{"compound": "BaZrSi3O9", "space_group": "P-6c2", "method": "r2SCAN", "1D u_rms(Ba) at 298 K [angstrom]": 0.111, "1D u_rms(Zr) at 298 K [angstrom]": 0.069, "1D u_rms(Si) at 298 K [angstrom]": 0.069, "1D u_rms(O) at 298 K [angstrom]": 0.096}
{"compound": "monoclinic BiCoO(PO4)", "space_group": "No. 14", "method": "r2SCAN+U", "1D u_rms(Bi) at 298 K [angstrom]": 0.079, "1D u_rms(Co) at 298 K [angstrom]": 0.080, "1D u_rms(P) at 298 K [angstrom]": 0.071, "1D u_rms(O) at 298 K [angstrom]": 0.097}
{"compound": "Na4Al3Ge3O12Cl sodalite", "method": "r2SCAN", "1D u_rms(Na) at 298 K [angstrom]": 0.128, "1D u_rms(Al) at 298 K [angstrom]": 0.084, "1D u_rms(Ge) at 298 K [angstrom]": 0.082, "1D u_rms(O) at 298 K [angstrom]": 0.107, "1D u_rms(Cl) at 298 K [angstrom]": 0.146}
{"compound": "ScZn2", "space_group": "P63/mmc", "method": "r2SCAN", "1D u_rms(Sc) at 298 K [angstrom]": 0.089, "1D u_rms(Zn) at 298 K [angstrom]": 0.087}
{"compound": "α-MoSi2", "space_group": "I4/mmm", "method": "r2SCAN", "1D u_rms(Mo) at 298 K [angstrom]": 0.044, "1D u_rms(Si) at 298 K [angstrom]": 0.060}
{"compound": "sulvanite-type Cu3VSe4", "method": "r2SCAN", "1D u_rms(Cu) at 298 K [angstrom]": 0.117, "1D u_rms(V) at 298 K [angstrom]": 0.084, "1D u_rms(Se) at 298 K [angstrom]": 0.101}
{"compound": "cubic Fr2LiBiBr6", "space_group": "No. 225", "method": "r2SCAN+rVV10", "1D u_rms(Fr) at 298 K [angstrom]": 0.173, "1D u_rms(Li) at 298 K [angstrom]": 0.200, "1D u_rms(Bi) at 298 K [angstrom]": 0.119, "1D u_rms(Br) at 298 K [angstrom]": 0.176}
{"compound": "cubic Sc3Al5O12", "space_group": "No. 230", "method": "r2SCAN", "1D u_rms(Sc) at 298 K [angstrom]": 0.069, "1D u_rms(Al) at 298 K [angstrom]": 0.058, "1D u_rms(O) at 298 K [angstrom]": 0.069}
{"compound": "MgMnCr4Se8", "space_group": "F-43m", "method": "r2SCAN", "1D u_rms(Mg) at 298 K [angstrom]": 0.099, "1D u_rms(Mn) at 298 K [angstrom]": 0.097, "1D u_rms(Cr) at 298 K [angstrom]": 0.084, "1D u_rms(Se) at 298 K [angstrom]": 0.088}
{"compound": "tetragonal Pd2NbAl", "space_group": "No. 123", "method": "r2SCAN", "1D u_rms(Pd) at 298 K [angstrom]": 0.071, "1D u_rms(Nb) at 298 K [angstrom]": 0.068, "1D u_rms(Al) at 298 K [angstrom]": 0.073}
{"compound": "K4CaNp3O12", "space_group": "Im-3m", "method": "r2SCAN", "1D u_rms(K) at 298 K [angstrom]": 0.123, "1D u_rms(Ca) at 298 K [angstrom]": 0.075, "1D u_rms(Np) at 298 K [angstrom]": 0.057, "1D u_rms(O) at 298 K [angstrom]": 0.124}
{"compound": "triclinic La6CrGe2S14", "space_group": "No. 1", "method": "r2SCAN", "1D u_rms(La) at 298 K [angstrom]": 0.090, "1D u_rms(Cr) at 298 K [angstrom]": 0.112, "1D u_rms(Ge) at 298 K [angstrom]": 0.087, "1D u_rms(S) at 298 K [angstrom]": 0.096}